Computed values

Crystal & Space group & Theory & Result \\
\hline
Sr2PdCuGa4 & Amm2 & DFT (r2SCAN) & states at the Fermi level per eV per atom of its element (Sr 4d) 0.40; states at the Fermi level per eV per atom of its element (Pd 4d) 0.20; states at the Fermi level per eV per atom of its element (Cu 3d) 0.10; states at the Fermi level per eV per atom of its element (Ga 4s) 0.059; states at the Fermi level per eV per atom of its element (Ga 4p) 0.43 \\
Y2PdTe & Cmcm & r2SCAN+rVV10 & states at the Fermi level per eV per atom of its element (Y 4d) 1.04; states at the Fermi level per eV per atom of its element (Pd 4d) 0.16; states at the Fermi level per eV per atom of its element (Te 5s) 0.007; states at the Fermi level per eV per atom of its element (Te 5p) 0.12 \\
Zr2Co3Si5 & Ibam & DFT (r2SCAN) & states at the Fermi level per eV per atom of its element (Zr 4d) 0.49; states at the Fermi level per eV per atom of its element (Co 3d) 0.36; states at the Fermi level per eV per atom of its element (Si 3p) 0.086 \\
Ba2Pt4SnAs3 & P-4m2 & DFT (r2SCAN) & states at the Fermi level per eV per atom of its element (Ba 5d) 0.47; states at the Fermi level per eV per atom of its element (Pt 5d) 0.47; states at the Fermi level per eV per atom of its element (Sn 5s) 0.13; states at the Fermi level per eV per atom of its element (Sn 5p) 0.42; states at the Fermi level per eV per atom of its element (As 4s) 0.072; states at the Fermi level per eV per atom of its element (As 4p) 0.55 \\
monoclinic FeLa$_2$Ge$_2$ & C2/m & DFT (r2SCAN) & states at the Fermi level per eV per atom of its element (La 5d) 0.34; states at the Fermi level per eV per atom of its element (La 4f) 0.045; states at the Fermi level per eV per atom of its element (Fe 3d) 0.64; states at the Fermi level per eV per atom of its element (Ge 4s) 0.008; states at the Fermi level per eV per atom of its element (Ge 4p) 0.095 \\
tetragonal InFeBa$_2$O$_6$ & P4/mmm & r2SCAN+U & states at the Fermi level per eV per atom of its element (Ba 5d) 0.032; states at the Fermi level per eV per atom of its element (Fe 3d) 0.083; states at the Fermi level per eV per atom of its element (In 5s) 0.003; states at the Fermi level per eV per atom of its element (In 5p) 0.016; states at the Fermi level per eV per atom of its element (O 2p) 0.71 \\
tetragonal Pt$_5$PdFe$_4$ & P4/mmm & DFT (r2SCAN) & states at the Fermi level per eV per atom of its element (Fe 3d) 0.79; states at the Fermi level per eV per atom of its element (Pd 4d) 0.62; states at the Fermi level per eV per atom of its element (Pt 5d) 0.31 \\
triclinic Eu$_2$CoS$_2$O$_{14}$Te$_2$ & P-1 & r2SCAN+U & states at the Fermi level per eV per atom of its element (O 2p) 0.083 \\
cubic GaZnAgPd & F-43m & DFT (r2SCAN) & states at the Fermi level per eV per atom of its element (Pd 4d) 0.21; states at the Fermi level per eV per atom of its element (Ag 4d) 0.056; states at the Fermi level per eV per atom of its element (Zn 3d) 0.007; states at the Fermi level per eV per atom of its element (Ga 4s) 0.099; states at the Fermi level per eV per atom of its element (Ga 4p) 0.44 \\
orthorhombic Hf$_5$Ge$_2$Sb$_2$ & Cmce & DFT (r2SCAN) & states at the Fermi level per eV per atom of its element (Hf 5d) 0.55; states at the Fermi level per eV per atom of its element (Ge 4s) 0.012; states at the Fermi level per eV per atom of its element (Ge 4p) 0.096; states at the Fermi level per eV per atom of its element (Sb 5s) 0.009; states at the Fermi level per eV per atom of its element (Sb 5p) 0.080 \\
hexagonal Au$_2$La & P6/mmm & DFT (r2SCAN) & states at the Fermi level per eV per atom of its element (La 5d) 1.20; states at the Fermi level per eV per atom of its element (La 4f) 0.16; states at the Fermi level per eV per atom of its element (Au 5d) 0.057 \\
monoclinic CoCuRbSe$_3$ & P2$_1$/m & DFT (r2SCAN) & states at the Fermi level per eV per atom of its element (Cu 3d) 0.50; states at the Fermi level per eV per atom of its element (Co 3d) 0.79; states at the Fermi level per eV per atom of its element (Se 4p) 0.54 \\